Crystal & Space group & Case & lab value & Functional & Remark & Result \\
\hline
ScTaPt$_{4}$ & C2/m & - & - & DFT-r2SCAN & - & average interband contribution to Im(ε) in the 800–2500 nm range 31 \\
alpha-Ti$_{2}$Be$_{17}$ & - & - & - & DFT-r2SCAN & - & average interband contribution to Im(ε) in the 800–2500 nm range 34 \\
Fe$_{2}$Pd$_{3}$ & Cmcm & - & - & DFT-r2SCAN & - & V/N 14.2 Å³ per atom \\
CuAu-type silver indium sulfide & - & (001) slab & - & r2SCAN+rVV10 & - & surface formation energy 0.41 J/m² \\
NaNiGaF6 & P42nm & - & - & r2SCAN+U & - & maximum sphere-projected spin moment 1.77 μB; ΔE (lowest non-altermagnetic order minus lowest altermagnetic order) -0.8 meV per magnetic atom \\
molybdenum oxytrichloride (MoOCl$_{3}$) & P2$_{1}$/c & - & MoOCl3 (phase not stated): formation enthalpy -623.08 kJ/mol, or -1.2916 eV/atom & r2SCAN+U+rVV10 & - & enthalpy of formation -1.24 eV/atom \\
SrFeNiP$_{2}$ & I-4m2 & - & - & DFT-r2SCAN & - & ρλ along the worst axis 62.1 ×10⁻¹⁶ Ω m² \\
MoTe$_{2}$(001) (P2$_{1}$/m)/K$_{3}$Sb(0001) (P6$_{3}$/mmc) stack & - & - & - & r2SCAN+rVV10 & this method failed a lab check: work of separation & W$_{sep}$ 0.439 J/m² \\
Sb$_{19}$Ge$_{12}$Se$_{41}$Te$_{28}$ glass & - & - & - & r2SCAN+rVV10 & a learned potential made the glass & density 5.10 g cm⁻³ \\
Fr$_{3}$ZnF$_{6}$ & Fm-3m & - & - & DFT-r2SCAN & - & spectral reflectance R(λ) at 450 nm 4 %; spectral reflectance R(λ) at 550 nm 5 %; spectral reflectance R(λ) at 633 nm 2 %; spectral reflectance R(λ) at 650 nm 2 % \\
CsCuZn$_{2}$Cl$_{6}$ & C2/c & - & - & r2SCAN + SOC & - & bandgap (r2SCAN, SOC included) 2.77 eV \\
hexagonal lanthanum oxide & P-3m1 & +1.5% uniaxial strain along [1-100], other dimensions held & - & DFT-PBEsol & - & elastic strain energy 2.341 meV per atom; σ (uniaxial, tension positive) 3.102 GPa \\
SrIrRh & Imma & - & - & optB88-vdW & - & DOS within ~0.2 eV of E$_{F}$ 1.028 states/eV per atom \\
silver phosphate (Ag$_{3}$PO$_{4}$) & C2/c & - & - & r2SCAN + SOC & - & VB spin splitting 0.00 meV; spin-splitting parameter α of the valence band 0.00 eV Å; conduction-electron spin splitting 0.00 meV; spin-splitting parameter α of the conduction band 0.00 eV Å \\
lutetium orthovanadate (LuVO$_{4}$) & Cmcm & - & - & DFT-r2SCAN & - & enthalpy of formation -3.17 eV/atom \\
MgZnSn2As4 & I-4 & electrons & - & HSE06 + SOC & - & maximum power factor per unit relaxation time (PF/τ) at 300 K 3.5 ×10¹⁰ W/(m K² s); maximum power factor per unit relaxation time (PF/τ) at 600 K 12 ×10¹⁰ W/(m K² s); maximum power factor per unit relaxation time (PF/τ) at 900 K 26 ×10¹⁰ W/(m K² s) \\
C$_{14}$H$_{20}$O$_{2}$ & P-1 & - & - & r2SCAN+rVV10 & - & elastic tensor component C$_{45}$ 5.4 GPa; elastic tensor component C$_{46}$ 6.8 GPa; elastic tensor component C$_{56}$ 4.2 GPa \\
V$_{3}$Ir$_{3}$Pt$_{2}$ & Immm & - & - & DFT-r2SCAN & - & V/N 14.0 Å³ per atom \\
CaNb$_{2}$O$_{4}$ & Cmm2 & - & - & DFT-PBEsol & - & net spin moment 0.00 μ_B/atom \\
Zr$_{3}$AlO & Cmcm & - & - & DFT-r2SCAN & - & D(E$_{F}$) 0.48 per eV per atom \\
KC$_{4}$ON$_{3}$H$_{2}$ & P2$_{1}$/c & - & - & r2SCAN+rVV10 & - & shear modulus μ 6 GPa; E-modulus 18 GPa \\
MgNi$_{5}$ & Cmmm & - & - & DFT-r2SCAN & - & shear modulus μ 82.4 GPa; E-modulus 212 GPa; Poisson's ratio 0.28; density 7.76 g cm⁻³; bulk modulus 164 GPa; universal anisotropy 1.1 \\
Ra(PF6)2 & P1 & - & - & DFT-HSE06 & - & calculated single-layer band gap 9.95 eV \\
CsPbF$_{3}$(100) (Pm-3m)/SrSe(100) (Fm-3m) stack & - & - & - & r2SCAN+rVV10 & - & W$_{sep}$ 0.57 J/m²; shortest nearest-neighbour distance across the interface 2.44 Å; interfacial dipole shift -1.57 eV \\
ZrInSn & Cmcm & - & - & DFT-r2SCAN & metallic, and in good metals electrons carry most of the heat & Pugh ratio (K/G) 1.72; speed of sound (longitudinal) 4.51 km/s; shear sound velocity 2.58 km/s; Debye velocity 2.87 km/s; characteristic Debye temperature Θ 301 K; lower limit of lattice thermal conductivity 0.67 W/m·K \\
Mn2SnS4 & Cmmm & - & - & PBEsol+SOC & doubtful: the gap is so narrow that the bands may be crossed or inverted & calculated E$_{gap}$ 0.06 eV \\
Ga5P3Sb2 & R3m & +1.6% uniaxial strain along [11-20] & - & N12 & - & lowest ω$_{opt}$(Γ) (< 0 if imaginary) 39.04 cm⁻¹ \\
C$_{10}$H$_{10}$At$_{2}$N$_{2}$Pd & C2/m & - & - & r2SCAN+rVV10 & - & first-shell ⟨d⟩ at the At site 2.736 Å \\
ordered TiSi$_{0.5}$Ge$_{1.5}$ & Pm & - & - & DFT-r2SCAN & - & Voigt–Reuss–Hill shear modulus 87.92 GPa; Hill Young's modulus E$_{H}$ 212.0 GPa; mixing enthalpy with respect to Cmcm TiSi$_{2}$ and Cmcm TiGe$_{2}$ 6.422 meV per atom; Hill-averaged Poisson ratio 0.206; longitudinal sound speed in the polycrystalline material 6.257 km/s; polycrystalline shear wave velocity 3.808 km/s \\
Sc$_{2}$Pd$_{3}$Si & P6$_{3}$/mmc & - & - & DFT-r2SCAN & - & V/N 16.4 Å³ per atom \\
ordered CaRhAs$_{0.5}$P$_{0.5}$ & Pmc2$_{1}$ & - & - & DFT-r2SCAN & - & unscreened free-carrier plasma energy ħω_p 3.05 eV; smallest principal Drude plasma energy ħω_p 1.83 eV; lowest plasmon energy 16.08 eV; solar absorptance of an opaque sample 54 %; VLT (10 nm film) 30 %; spectral width of the hyperbolic regime 0.07 eV \\
TaNbNiPd & P4mm & - & - & DFT-r2SCAN & - & bare plasma frequency ω$_{pl}$ 4.45 eV; √⟨v_F²⟩ 4.72 ×10⁵ m/s; ρ·λ 12.3 ×10⁻¹⁶ Ω m²; smallest principal plasma frequency 3.77 eV; maximum Drude plasma frequency 4.76 eV; resistivity × MFP along the best axis 10.7 ×10⁻¹⁶ Ω m² \\